SevenNet-l3i5 (machine-learned potential) predicts that Pb$_2$ZrTiO$_6$ (space group Pmm2, #25) has a unit-cell volume of 144.7 Å³ and a number of atoms in the cell of 10. N12-SX gives CdO (space group P6$_3$mc, #186) a unit-cell volume (8 atoms) of 132.9 Å³. GAM gives Cu$_4$Zn$_2$SiGeSe$_6$Te$_2$ (space group Pm, #6) a unit-cell volume of 400.5 Å³ and a number of atoms in the cell of 16. PBEsol gives HgSiSe (space group P3m1, #156) a unit-cell volume (Z = 1) of 64.61 Å³ and a volume per atom of 21.54 Å³. r²SCAN+SOC gives Na$_2$RbPS$_4$ (space group I-42m, #121) a unit-cell volume of 414.4 Å³ and a number of atoms in the cell of 16. revPBE+D3 gives naquite (FeSi) a unit-cell volume (Z = 4) of 83.84 Å³ and a volume per atom of 10.48 Å³. r2SCAN predicts that K$_2$ZnSiO$_4$ (space group Pca2$_1$, #29) has a unit-cell volume of 917.1 Å³ and a number of atoms in the cell of 64. r²SCAN+rVV10 gives PdSe4Cl2 (space group I4mm) a unit-cell volume (28 atoms) of 732.5 Å³. r2SCAN gives TiRh$_6$Zn$_5$ (space group Cmmm, #65) a unit-cell volume of 322.8 Å³, a number of atoms in the cell of 24 and a volume per atom of 13.45 Å³. PET-OMAD-S (machine-learned potential) predicts that MgZnGe (space group F-43m, #216) has a unit-cell volume (Z = 4) of 221.4 Å³. AM05 gives ReCrB$_2$ (space group Amm2, #38) a unit-cell volume (8 atoms) of 72.18 Å³. r2SCAN gives Mg$_2$Pd$_3$F$_{15}$ (space group P-1, #2) a unit-cell volume of 486.8 Å³, a number of atoms in the cell of 40 and a volume per atom of 12.17 Å³. HSE06 predicts that NaNiO$_2$ (space group P2$_1$/c, #14) has a unit-cell volume (8 atoms) of 78.05 Å³. LDA predicts that K$_2$Ag$_2$SeTe (space group P-6m2, #187) has a unit-cell volume of 161.9 Å³ and a number of formula units Z of 1. r2SCAN predicts that ZrRhP (space group Pnma, #62) has a unit-cell volume of 183.4 Å³, a number of atoms in the cell of 12 and a volume per atom of 15.28 Å³. PBE predicts that Sr$_2$ZrHfO$_6$ (space group P4/mmm, #123) has a unit-cell volume of 143.6 Å³, a number of atoms in the cell of 10 and a volume per atom of 14.36 Å³. PBEsol gives Sr$_2$Pb$_4$Sb$_3$As (space group Cm, #8) a unit-cell volume (20 atoms) of 653.6 Å³ and a volume per atom of 32.68 Å³. r2SCAN predicts that WPtNi (space group I4mm) has a unit-cell volume of 82.86 Å³, a number of atoms in the cell of 6 and a volume per atom of 13.81 Å³. HSE06 gives Tl$_2$ZnSnSe$_4$ (space group I-42m, #121) a unit-cell volume of 448.9 Å³, a number of formula units Z of 2 and a volume per atom of 28.06 Å³. LDA gives YOs (space group P6$_3$/mmc, #194) a unit-cell volume of 89.14 Å³, a number of atoms in the cell of 4 and a volume per atom of 22.29 Å³. PBEsol predicts that BaMo$_2$O$_5$ (space group C2/m, #12) has a unit-cell volume (Z = 6) of 597.7 Å³ and a volume per atom of 12.45 Å³. optB88-vdW predicts that CO2 (space group Pa-3) has a unit-cell volume (Z = 4) of 163.5 Å³. PBEsol gives BaSrZr$_2$O$_6$ (space group Amm2, #38) a unit-cell volume of 288.7 Å³, a number of atoms in the cell of 20 and a volume per atom of 14.43 Å³. WC gives MoAl (space group P4/nmm) a unit-cell volume of 60.87 Å³ and a number of atoms in the cell of 4. r2SCAN predicts that LiTlS (space group P3m1, #156) has a unit-cell volume of 73.42 Å³, a number of formula units Z of 1 and a volume per atom of 24.47 Å³. r2SCAN gives EuPdAl$_4$ (space group Cmcm, #63) a unit-cell volume (Z = 4) of 453.4 Å³ and a volume per atom of 18.89 Å³. r2SCAN gives Ti$_2$Pd$_2$Sn (space group R-3m, #166) a unit-cell volume (hexagonal axes, Z = 3) of 249.4 Å³. AM05 gives InGaZnO4 (space group R3m) a unit-cell volume (hexagonal axes) of 249.8 Å³ and a number of formula units Z of 3. HSEsol predicts that Mg$_2$NbN$_3$ (space group C2/m, #12) has a unit-cell volume of 243.8 Å³ and a number of atoms in the cell of 24. r2SCAN gives Rh5IrB4 (space group C2/m) a unit-cell volume of 224.4 Å³ and a number of formula units Z of 2. r²SCAN+U predicts that LiCoFe$_4$O$_8$ (space group Cm, #8) has a unit-cell volume (Z = 2) of 294.0 Å³. PBE gives Ca$_3$MgCo$_2$Ni$_6$ (space group Pm, #6) a unit-cell volume of 180.6 Å³, a number of formula units Z of 1 and a volume per atom of 15.05 Å³.